crystal & space group & theory & remark & result \\
\hline
CrGeON & P4/nmm & r2SCAN with spin–orbit coupling & - & orbital contribution to the Cr magnetic moment with spins oriented along the c axis 0.000 μB \\
GeSb$_{2}$Se$_{4}$ & R3m & r2SCAN with spin–orbit coupling & The undoped crystal's own electrons and holes change the coefficient by 10 μV/K or more up to 10¹⁹ per cm³ at 300 K, up to 10²⁰ at 600 K and up to 10²⁰ at 900 K, and the second set's often at heavier doping and lower temperature too. Those values, of which some even have their sign reversed, hang on the gap, and on giving electrons and holes the same relaxation time. r2SCAN usually makes a gap too narrow. HSE06 gives these bands a gap of 0.08 eV & undoped a-axis Seebeck coefficient at 300 K 21 μV/K; undoped a-axis Seebeck coefficient at 600 K 16 μV/K; undoped a-axis Seebeck coefficient at 900 K -12 μV/K; intrinsic c-axis thermopower at 300 K 123 μV/K; intrinsic c-axis thermopower at 600 K 116 μV/K; intrinsic c-axis thermopower at 900 K 34 μV/K \\
BiLa$_{6}$P$_{2}$Te$_{3}$ & C2/m & r2SCAN+rVV10 & - & optical absorption per unit volume of a small spherical particle in water between 400 and 700 nm 8.8 μm²/μm³; optical absorption per unit volume of a small spherical particle in water between 700 and 1350 nm 14 μm²/μm³ \\
HfGeS3 & Pnma & r2SCAN+rVV10 and r2SCAN & - & frequency ω of the strongest infrared-active mode 182 cm-1; intensity of the strongest IR band 1030 km/mol; total infrared absorption intensity 2134 km/mol; highest polar LO phonon frequency 346 cm-1 \\